DFT results

Au3 Cu2 Pd4 (C2/m, monoclinic) / DFT (r2SCAN) / states at the Fermi level per eV per atom of its element (Pd 4d): 0.54 / states at the Fermi level per eV per atom of its element (Cu 3d): 0.10 / states at the Fermi level per eV per atom of its element (Au 5d): 0.095
Ca2 Sn6 Zn3 (Cmcm, orthorhombic) / DFT (r2SCAN) / mean Bader basin volume (Ca): 15.2 Å³ / mean Bader basin volume (Zn): 18.9 Å³ / mean Bader basin volume (Sn): 30.5 Å³
La2Rh3ZnGe4 (P-4m2) / DFT (r2SCAN) / width of hyperbolic range: 0.00 eV / mean interband ε2 from 800 to 2500 nm: 36
Cd1 Ce3 Rb3 S8 (R-3m, rhombohedral) / r2SCAN+rVV10 / magnetisation: 0.026 T / spin polarisation at Fermi level: 100 %
nevskite (bismuth monoselenide) / r2SCAN+rVV10 / elastic constant (C11): 79.7 GPa / elastic constant (C12): 29.8 GPa / elastic constant (C13): 24.1 GPa / elastic constant (C33): 35.8 GPa / elastic constant (C44): 21.4 GPa / elastic constant (C14): 11.6 GPa
β-rhenium tetrachloride / r2SCAN+rVV10 / energy above hull: 0.0 meV/atom / cohesive energy: 3.55 eV/atom / density: 4.59 g/cm³ / formation energy with spin-orbit coupling: -0.884 eV/atom
Ba1 N4 Na3 O12 (R32, rhombohedral) / DFT (r2SCAN) / magnetisation: 0.043 T / spin polarisation at Fermi level: 100 %
Hf2 Ir3 Ni3 (Pmmm, orthorhombic) / MACE-MPA-0 (machine-learned potential) / shear modulus (Hill average): 115.2 GPa / Young's modulus (Hill average): 294.4 GPa / Poisson's ratio (Hill average): 0.278 / longitudinal speed of sound in a polycrystal: 4.848 km/s / transverse speed of sound in a polycrystal: 2.691 km/s / elastic Debye temperature: 366.1 K
BiScO3 (bismuth scandate) (R3c, rhombohedral), V_O center / r2SCAN with HSE06 band edges (remark: further charges may be stable) / transition level above valence band (+2/0): 2.62 eV / transition level below conduction band (+2/0): 1.66 eV / transition level above valence band (0/-2): 3.28 eV / transition level below conduction band (0/-2): 1.00 eV
CsPdHg3 (Pm-3m) / DFT (r2SCAN) / reflectance (450 nm): 47 % / reflectance (550 nm): 34 % / reflectance (633 nm): 42 % / reflectance (650 nm): 44 %
Zn3WN4 (Pmn21), Mn on Zn's site, site 4b at 0.25 0.33 0.5, in equilibrium with the phases into which the crystal would decompose / r2SCAN with HSE06 band edges / formation energy with Fermi level at valence band top (charge +3): -1.67 eV / formation energy with Fermi level at valence band top (charge -1): 3.89 eV / formation energy with Fermi level at valence band top (charge -2): 8.03 eV / formation energy with Fermi level at valence band top (charge -3): 12.39 eV
Os1 Re3 Y1 Zr1 (P-6m2, hexagonal) / DFT (r2SCAN) / energy of formation: -0.34 eV per atom
Ge1 In3 Pt4 Sr2 (P-4m2, tetragonal) / DFT (r2SCAN) / unscreened plasma energy of free electrons: 4.27 eV / least unscreened plasma energy over polarisations: 2.80 eV / lowest plasmon: 11.12 eV / plasmonic quality −ε1/ε2 at 633 nm: 0.74 / sunlight absorbed by an opaque piece: 34 % / daylight through a 10 nm film: 36 %
Ca2 H6 Os1 (Fm-3m, cubic) / r2SCAN, at 300 K with vibrations / volume at 300 K with vibrations by r2SCAN: 10.79 Å³ per atom
Ga6 Rh5 (Immm, orthorhombic) / DFT (r2SCAN) / mean Bader charge (Rh): -0.73 e / mean Bader charge (Ga): 0.61 e
Hf3NiAu2Al3 (P-62m) / DFT (r2SCAN) / reflectance (450 nm): 51 % / reflectance (550 nm): 54 % / reflectance (633 nm): 52 % / reflectance (650 nm): 52 %